Formula & Space group & experimental value & Theory & Remark & Result \\
\hline
cubic cesium tin trichloride & Pm$\bar{3}$m & CsSnCl3 (monoclinic, P21/c): density = 3.45 g/cm³ (single crystal, directly measured density) & r2SCAN+rVV10 & - & energy above hull 27 meV/atom; cohesive energy 3.33 eV/atom; density 3.53 g/cm³; formation energy with spin-orbit coupling -1.691 eV/atom \\
Cr$_2$MgS$_8$V$_2$ & Imm2 & - & DFT (r2SCAN) & - & energy above hull 45 meV/atom; cohesive energy 4.32 eV/atom; density 3.31 g/cm³ \\
LiCe3Pu3S8 & R-3m & - & DFT (r2SCAN) & - & energy above hull 59 meV/atom; cohesive energy 5.30 eV/atom; density 6.40 g/cm³ \\
MnSn2Cl6 & P42/mnm & - & r2SCAN+U+rVV10 & - & energy above hull 69 meV/atom; density 3.31 g/cm³; formation energy with spin-orbit coupling -1.231 eV/atom \\
AsCl$_2$K$_5$S$_4$ & Amm2 & - & r2SCAN+rVV10 & - & energy above hull 60 meV/atom; cohesive energy 3.29 eV/atom; density 2.13 g/cm³ \\
Tb2Au5F21 & P-1 & - & DFT (r2SCAN) & 4f levels left out & energy above hull 0.0 meV/atom; density 6.71 g/cm³; formation energy with spin-orbit coupling -2.148 eV/atom \\
AcPS & Pnma & - & r2SCAN+rVV10 & - & energy above hull 0.0 meV/atom; cohesive energy 5.39 eV/atom; density 6.34 g/cm³; formation energy with spin-orbit coupling -1.900 eV/atom \\
SbSc$_2$Se$_6$Tl$_3$ & C2/m & - & r2SCAN+rVV10 & - & energy above hull 0.0 meV/atom; cohesive energy 3.98 eV/atom; density 6.77 g/cm³; formation energy with spin-orbit coupling -1.063 eV/atom \\
MnPS$_3$ (manganese phosphorus trisulfide) & P2$_1$/c & - & DFT (r2SCAN) & - & energy above hull 40 meV/atom; cohesive energy 3.72 eV/atom; density 2.89 g/cm³ \\
NiPt$_3$Se$_6$Tl$_2$ & P$\bar{3}$m1 & - & DFT (r2SCAN) & - & energy above hull 8 meV/atom; cohesive energy 3.91 eV/atom; density 9.24 g/cm³; formation energy with spin-orbit coupling -0.456 eV/atom \\
Bi$_2$MgO$_6$Sn & R3 & - & DFT (r2SCAN) & - & energy above hull 31 meV/atom; cohesive energy 4.44 eV/atom; density 8.17 g/cm³; formation energy with spin-orbit coupling -1.688 eV/atom \\
BaMnSe2 & P21/c & - & r2SCAN+rVV10 & - & energy above hull 88 meV/atom; cohesive energy 4.37 eV/atom; density 4.70 g/cm³ \\
K2YSbSe4 & P2/m & - & r2SCAN+rVV10 & - & energy above hull 11 meV/atom; cohesive energy 3.90 eV/atom; density 4.37 g/cm³; formation energy with spin-orbit coupling -1.421 eV/atom \\
Al$_2$As$_2$O$_7$Yb & R32 & - & DFT (r2SCAN) & - & energy above hull 110 meV/atom; cohesive energy 5.37 eV/atom; density 4.69 g/cm³; formation energy with spin-orbit coupling -2.460 eV/atom \\
CoB4O7 & Cmcm & - & r2SCAN+U & - & energy above hull 24 meV/atom; density 3.91 g/cm³ \\
Br$_8$Pb$_2$PuTl & P2/m & - & r2SCAN+U & - & energy above hull 43 meV/atom; density 5.45 g/cm³ \\